formula, space group, method, result, observed
LaIrP, "I4_1md, tetragonal", r2SCAN, mass density 9.71 g/cm3; cohesion energy 6.14 eV per atom; density of states at the Fermi level 0.53 per eV per atom, -
CsBiO2, C2/c, r2SCAN+rVV10, mass density 6.62 g/cm3; energy above the convex hull of competing phases -28 meV/atom; cohesion energy 3.76 eV per atom, -
zircon-type YCrO4, -, r2SCAN, mass density 4.31 g/cm3; energy above the convex hull of competing phases -20 meV/atom; cohesion energy 6.00 eV per atom; density of states at the Fermi level 0.52 per eV per atom, -
NaTe, "P6_3/mmc, hexagonal", r2SCAN, mass density 3.87 g/cm3; energy above the convex hull of competing phases 32 meV/atom; cohesion energy 2.51 eV per atom; density of states at the Fermi level 0.46 per eV per atom, -
Tl2HgGeSe4, I-42m, r2SCAN+rVV10, mass density 7.66 g/cm3; energy above the convex hull of competing phases -14 meV/atom; cohesion energy 2.94 eV per atom, "density = 7.716 g/cm³ (tetragonal, calculated from X-ray cell)"
Ca4YO(BO3)3, "Cm, monoclinic", r2SCAN, mass density 3.29 g/cm3; energy above the convex hull of competing phases 2 meV/atom; cohesion energy 6.54 eV per atom, density = 3.269 g/cm³
Li2Ag2GeS4, "Ccce, orthorhombic", r2SCAN, mass density 3.40 g/cm3; energy above the convex hull of competing phases 36 meV/atom; cohesion energy 3.44 eV per atom, -
BiSb(PO4)2, "Pm, monoclinic", r2SCAN, mass density 5.27 g/cm3; energy above the convex hull of competing phases 5 meV/atom; cohesion energy 4.91 eV per atom, -
LaMnPO, "P4/nmm, tetragonal", r2SCAN+rVV10, mass density 5.57 g/cm3; energy above the convex hull of competing phases -150 meV/atom; cohesion energy 5.78 eV per atom, -
Nb2Pd2Ga, "I4/mmm, tetragonal", r2SCAN, mass density 9.84 g/cm3; cohesion energy 5.19 eV per atom; density of states at the Fermi level 0.43 per eV per atom, -
FeB-type YNi, -, r2SCAN, mass density 6.10 g/cm3; energy above the convex hull of competing phases -28 meV/atom; cohesion energy 4.76 eV per atom; density of states at the Fermi level 0.70 per eV per atom, -
PtAu, "R-3m, rhombohedral", r2SCAN, mass density 19.94 g/cm3; energy above the convex hull of competing phases 30 meV/atom; cohesion energy 4.52 eV per atom; density of states at the Fermi level 0.82 per eV per atom, -
NaBa4As3O, "I4/mcm, tetragonal", r2SCAN+rVV10, mass density 5.04 g/cm3; cohesion energy 4.04 eV per atom, -
Cu2Co3O8, "C2/m, monoclinic", r2SCAN, mass density 5.87 g/cm3; energy above the convex hull of competing phases 27 meV/atom; cohesion energy 4.43 eV per atom; density of states at the Fermi level 0.29 per eV per atom, -
Mn6Co7, R-3m, PBE, mass density 7.90 g/cm3; energy above the convex hull of competing phases 83 meV/atom; cohesion energy 4.44 eV per atom; density of states at the Fermi level 1.02 per eV per atom, -
La3VAs5, P63/mcm, PBE, mass density 6.74 g/cm3; energy above the convex hull of competing phases 66 meV/atom; cohesion energy 4.77 eV per atom; density of states at the Fermi level 0.68 per eV per atom, -
Mg2CoNi3, "P6_3/mmc, hexagonal", r2SCAN, mass density 6.07 g/cm3; energy above the convex hull of competing phases 11 meV/atom; cohesion energy 3.80 eV per atom; density of states at the Fermi level 0.69 per eV per atom, -
ThOsGe2, "Cmcm, orthorhombic", r2SCAN, mass density 11.62 g/cm3; energy above the convex hull of competing phases 74 meV/atom; cohesion energy 5.96 eV per atom; density of states at the Fermi level 0.54 per eV per atom, -
LaPtB, I41md, r2SCAN, mass density 10.16 g/cm3; energy above the convex hull of competing phases 312 meV/atom; cohesion energy 5.96 eV per atom; density of states at the Fermi level 0.51 per eV per atom, -
Cs3Sn2O3Br, "P-3m1, trigonal", r2SCAN+rVV10, mass density 4.94 g/cm3; energy above the convex hull of competing phases 14 meV/atom; cohesion energy 3.86 eV per atom, -
CaZnGe, "P6_3/mmc, hexagonal", r2SCAN, mass density 4.56 g/cm3; energy above the convex hull of competing phases -85 meV/atom; density of states at the Fermi level 0.10 per eV per atom, -
Ac2HfO5, "Pnma, orthorhombic", r2SCAN, mass density 9.56 g/cm3; cohesion energy 7.14 eV per atom, -
ThUB24, P4/mmm, r2SCAN, mass density 5.67 g/cm3; energy above the convex hull of competing phases 19 meV/atom; cohesion energy 6.42 eV per atom; density of states at the Fermi level 0.16 per eV per atom, -
kalsilite (KAlSiO4), P63, PBE, mass density 2.51 g/cm3; energy above the convex hull of competing phases -42 meV/atom; cohesion energy 5.82 eV per atom, density = 2.59 g/cm³ (kalsilite)